Calculated properties

SevenNet-0 (machine-learned potential) gives ordered HgSn0.5Si0.5As2 (space group I-42m, no. 121) a cell volume V (16 atoms) of 443.9 Å³.

r²SCAN predicts that ZnN6 (space group C2, no. 5) has a unit cell volume (Z = 4) of 394.5 Å³ and a volume per atom of 14.09 Å³.

r²SCAN gives Ca2LaMoO5N (space group P21, no. 4) a unit cell volume (20 atoms) of 270.0 Å³ and a volume per atom of 13.50 Å³.

r²SCAN gives AgZnVO4 (space group I-4, no. 82) a unit cell volume (14 atoms) of 213.4 Å³.

PBEsol+D3(BJ) gives AlB2N3 (space group P-6m2) a unit cell volume of 120.6 Å³, a number of formula units Z of 2 and a volume per atom of 10.05 Å³.

PBE predicts that PtPdSi2 (space group Cc, no. 9) has a unit-cell volume (32 atoms) of 486.4 Å³ and a volume per atom of 15.20 Å³.

SevenNet-l3i5 (machine-learned potential) predicts that Ru5Rh3 (space group Im-3m, no. 229) has a unit-cell volume (16 atoms) of 224.0 Å³ and a volume per atom of 14.00 Å³.

PET-OMAD-S (machine-learned potential) predicts that CsYMgSe3 (space group Cmcm) has a unit cell volume (24 atoms) of 731.2 Å³ and a volume per atom of 30.47 Å³.

r²SCAN gives CoRhSi4 (space group I422) a unit cell volume of 156.4 Å³, a number of formula units Z of 2 and a volume per atom of 13.04 Å³.

r²SCAN predicts that Sc2SiO5 (space group Pnma) has a volume of the unit cell of 410.0 Å³, a number of atoms in the cell of 32 and a volume per atom of 12.81 Å³.

LDA predicts that GeP (space group R3m, no. 160) has a unit-cell volume (hexagonal axes) of 245.5 Å³ and a number of atoms in the cell of 12.

PBEsol gives HgAl2Te2Se2 (space group P1) a conventional cell volume (Z = 1) of 199.8 Å³.